We ran r2SCAN+rVV10 on Ba2Pd3InSb4 [P-4m2] and found that its CIELAB lightness is 71, its a* (CIELAB colour) is 1, its CIELAB b* (+ yellow, − blue) is 2 and its chroma C* is 2. We ran HSE06 + SOC on negative charge carriers (e⁻) in InLiSi2O6 pyroxene and found that its S (600 K, doping 1e+18 cm⁻³) is -486 μV K⁻¹, its S (600 K, doping 1e+19 cm⁻³) is -290 μV K⁻¹ and its S (600 K, doping 1e+20 cm⁻³) is -118 μV K⁻¹. We ran r²SCAN on Ag2B2Se3S [C2] and found that its elastic stiffness constant C46 is -11.8 GPa. We ran GGA-PBEsol on Mn4Pd3Pt [P4/mmm] (remark: not the ground state) and found that its compression modulus is 160 GPa. When InCu2Mg2 [P4/mbm] is calculated with r²SCAN, the mean Bader effective charge QB of Mg is 1.56 e, the mean Bader effective charge QB of Cu is -1.27 e and the mean Bader effective charge QB of In is -0.58 e. We ran r²SCAN on TaNb2W2Mo4 [C2/m] and found that its elastic stiffness constant C46 is 0.5 GPa. We ran r²SCAN on InFe4Hf [F-43m] and found that its Vzz at the Hf nucleus is 0.00 ×10²¹ V/m², its Vzz at the Fe nucleus is -8.12 ×10²¹ V/m², its EFG asymmetry (Fe) is 0.00 and its Vzz at the In nucleus is 0.00 ×10²¹ V/m². We ran r2SCAN+rVV10 on ZnTa4Te4Se4 [F-43m] and found that its EFG asymmetry (Te) is 0.00, its Vzz at the Se nucleus is -0.70 ×10²¹ V/m² and its EFG asymmetry (Se) is 0.00. We ran r²SCAN on HfCo5 [F-43m] and found that its elastic stiffness constant C11 is 235 GPa, its elastic stiffness constant C12 is 153 GPa and its elastic stiffness constant C44 is 97.5 GPa. When Ba3AlP3 [Cmce] is calculated with r2SCAN + SOC (remark: The undoped crystal's own electrons and holes change the coefficient by 10 μV/K or more up to 10¹⁸ per cm³ at 900 K, and the second set's often at heavier doping and lower temperature too. Those values hang on the gap, and on giving electrons and holes the same relaxation time. r2SCAN usually makes a gap too narrow. HSE06 gives these bands a gap of 1.31 eV), the undoped electrical conductivity over relaxation time along the a axis at 600 K is 0.00031 ×10¹⁸ per Ω m s, the undoped electrical conductivity over relaxation time along the a axis at 900 K is 0.011 ×10¹⁸ per Ω m s, the σb/τ (undoped, 600 K) is 0.00076 ×10¹⁸ per Ω m s, the σb/τ (undoped, 900 K) is 0.029 ×10¹⁸ per Ω m s, the σcc/τ at zero doping and T = 600 K is 0.00091 ×10¹⁸ per Ω m s and the σcc/τ at zero doping and T = 900 K is 0.034 ×10¹⁸ per Ω m s. We ran r²SCAN on InRh3La2As4 [P-4m2] and found that its bare Drude plasma energy is 3.43 eV, its minimum unscreened plasma energy over polarizations is 2.37 eV, its position of the lowest plasmon resonance is 15.88 eV, its solar absorptance at zero transmittance is 48 %, its daylight transmittance of a 10 nm film is 28 % and its width of the hyperbolic region is 0.00 eV. We ran DFT-LDA on SnInAs [F-43m] and found that its lowest zone-center optical phonon frequency (negative if imaginary) is 63.85 cm⁻¹. When ordered Ge0.5Si2.5C [Pmm2] (+2.4% uniaxial strain along [100]) is calculated with r²SCAN, the lowest zone-center optical phonon frequency (negative if imaginary) is 111.6 cm⁻¹. When Al3Ir2Sr2 [C2/m] is calculated with r²SCAN, the R(450 nm) is 41 %, the R(550 nm) is 49 %, the R(633 nm) is 48 % and the R(650 nm) is 50 %. When holes in IrAs3 [Im-3] is calculated with HSE06 + SOC, the peak relaxation-time-normalized power factor at 300 K is 1.2 ×10¹⁰ W/(m K² s), the peak relaxation-time-normalized power factor at 600 K is 3.3 ×10¹⁰ W/(m K² s) and the peak relaxation-time-normalized power factor at 900 K is 6.1 ×10¹⁰ W/(m K² s). When a bilayer with HfS2 on top of WSe2 is calculated with HSE06 with r2SCAN's spin-orbit shift, the calculated bandgap of the bottom layer is 1.72 eV and the calculated bandgap of the top layer is 2.01 eV. When AlCu3Y2Ge4 [P-4m2] is calculated with r²SCAN, the bare Drude plasma energy is 2.87 eV, the minimum unscreened plasma energy over polarizations is 1.50 eV, the position of the lowest plasmon resonance is 15.43 eV, the solar absorptance at zero transmittance is 43 %, the daylight transmittance of a 10 nm film is 20 % and the width of the hyperbolic region is 0.00 eV. When Zn2Pd3Cd2Mg [Immm] is calculated with GGA-PBEsol, the mean density of states in a window of roughly ±0.4 eV centred on EF is 0.270 states/eV per atom, the G_Hill is 42.49 GPa, the polycrystalline Young's modulus (Hill) is 113.9 GPa, the highest Gamma-point phonon wavenumber of the calculated cell is 268.8 cm⁻¹, the mixing enthalpy with respect to Immm Mg3Pd3Zn2 and Immm Cd3Pd3Zn2 is -7.879 meV atom⁻¹ and the ν (Hill average) is 0.340. We ran r²SCAN on AuCr2Se4 [Fd-3m] (at 300 K) and found that its 50% quantile of the κL-weighted phonon frequency distribution for a 100 nm grain size is 40 cm⁻¹ and its 90% quantile of the κL-weighted phonon frequency distribution for a 100 nm grain size is 130 cm⁻¹. We ran rVV10 on NiAs-type NiS (remark: in its own antiferromagnetic order) and found that its net magnetic moment μ is 0.00 μB/atom. We ran SOGGA on In2Ta3Zr3 [I4mm] and found that its mean density of states in a window of roughly ±0.2 eV centred on EF is 0.778 states/eV per atom. When a (0001)-oriented Zn2Au2MgBa surface [P-3m1] (terminated by half a plane of Ba over AuZn) is calculated with r²SCAN, the WF is 1.75 eV. We ran r²SCAN on TeO3 [P6_322] (at 300 K) and found that its κL,a is 33 W/(m K), its LTC along the b-axis is 33 W/(m K) and its c-axis lattice thermal conductivity is 70 W/(m K). When PbSb2O6-type CaSb2O6 is calculated with derived from HSE06, and from the study of self-trapping (r2SCAN, with the carrier's self-interaction removed), with any spin-orbit correction, the calculated conduction band minimum relative to the small hole polaron level, with any spin-orbit correction to Eg is 2.91 eV.